DFT results

Task: estimate the PET-MAD-S 1.6 (machine-learned potential) result for Zn4S2SeTe (space group R3m).
Answer: volume of the conventional unit cell (hexagonal axes) 539.6 Å³ and number of formula units Z 3

Q: What does PET-MAD-S 1.6 (machine-learned potential) give for trigonal Al₂AsBi (space group P3m1)?
A: The volume of the conventional unit cell (4 atoms) is 109.6 Å³ and the volume per atom is 27.41 Å³.

Task: estimate the DFT-r2SCAN result for monoclinic MgTa₄O₁₁ (space group C2).
Answer: volume of the conventional unit cell 750.7 Å³ and number of atoms in the cell 64

Task: estimate the r2SCAN+U result for Bi2InCrO6 (space group P21/c).
Answer: volume of the conventional unit cell 253.8 Å³, number of formula units Z 2 and volume per atom 12.69 Å³

Q: What does DFT-r2SCAN give for trigonal BaC₃F (space group P-3m1)?
A: The volume of the conventional unit cell (10 atoms) is 143.7 Å³.

Q: What does DFT-PBEsol give for orthorhombic cesium lead trichloride (CsPbCl₃) (space group Cmcm)?
A: The volume of the conventional unit cell is 661.0 Å³ and the number of formula units Z is 4.

Task: estimate the DFT-r2SCAN result for orthorhombic Zn₃Al (space group Imm2).
Answer: volume of the conventional unit cell (8 atoms) 120.5 Å³

Q: What does DFT-r2SCAN give for rhombohedral MgAl₂B₂O₇ (space group R32)?
A: The volume of the conventional unit cell (hexagonal axes) is 423.5 Å³, the number of atoms in the cell is 36 and the volume per atom is 11.76 Å³.

Q: What does r2SCAN+U give for rhombohedral CoPdCl₆ (space group R-3)?
A: The volume of the conventional unit cell (hexagonal axes) is 506.6 Å³, the number of atoms in the cell is 24 and the volume per atom is 21.11 Å³.

Task: estimate the DFT (LDA) result for hexagonal niobium disulphide (NbS₂) (space group P6₃/mmc).
Answer: volume of the conventional unit cell (6 atoms) 105.0 Å³ and volume per atom 17.51 Å³

Task: estimate the DFT-HSE06 result for Zr2N2O (space group C2/m).
Answer: volume of the conventional unit cell (20 atoms) 279.1 Å³

Q: What does DFT-r2SCAN give for Na4UO5 (space group I4/m)?
A: The volume of the conventional unit cell is 259.8 Å³ and the number of formula units Z is 2.

Q: What does DFT-HSE06 give for orthorhombic InGa₃AsBi₃ (space group Amm2)?
A: The volume of the conventional unit cell (Z = 2) is 496.4 Å³.

Task: estimate the DFT-PBEsol result for PbFCl-type CaFCl.
Answer: volume of the conventional unit cell 100.2 Å³ and number of atoms in the cell 6

Task: estimate the PET-OMat-S (machine-learned potential) result for orthorhombic AgSbSn (space group Amm2) (remark: doubtful: it relaxed to a cell whose proportions differ from the given one's by over 8%).
Answer: volume of the conventional unit cell 149.5 Å³ and number of formula units Z 2

Task: estimate the DFT-HSE06 result for orthorhombic Al₂TaNbSe₈ (space group Immm).
Answer: volume of the conventional unit cell 556.7 Å³, number of atoms in the cell 24 and volume per atom 23.20 Å³

Task: estimate the DFT-r2SCAN result for hexagonal Zr₅Pb₃Si (space group P6₃/mcm).
Answer: volume of the conventional unit cell (18 atoms) 396.4 Å³ and volume per atom 22.02 Å³

Task: estimate the DFT-PBEsol result for rhombohedral BiFeO3 (space group R3c).
Answer: volume of the conventional unit cell (hexagonal axes) 363.0 Å³ and number of formula units Z 6

Task: estimate the DFT-r2SCAN result for monoclinic HfSnGe₂O₈ (space group C2/m).
Answer: volume of the conventional unit cell (24 atoms) 259.6 Å³

Task: estimate the r2SCANh result for chalcopyrite AGSe.
Answer: volume of the conventional unit cell (Z = 4) 396.2 Å³ and volume per atom 24.76 Å³

Task: estimate the DFT-PBEsol result for cubic MgY₃O (space group Pm-3m).
Answer: volume of the conventional unit cell (Z = 1) 109.0 Å³

Q: What does DFT-r2SCAN give for Mn2FeB2 (space group P4/mbm)?
A: The volume of the conventional unit cell (10 atoms) is 89.40 Å³ and the volume per atom is 8.940 Å³.

Q: What does DFT-HSE06 give for orthorhombic Au₂GaSn₂ (space group Cmc2₁)?
A: The volume of the conventional unit cell (Z = 4) is 484.4 Å³.

Q: What does r2SCAN+rVV10 give for hexagonal NaMgAs (space group P6₃mc)?
A: The volume of the conventional unit cell (Z = 2) is 126.1 Å³.